Y8P4S3 (C2/m, monoclinic) by r²SCAN => (ρλ)_max (worst transport axis) 28.1 ×10⁻¹⁶ Ω m²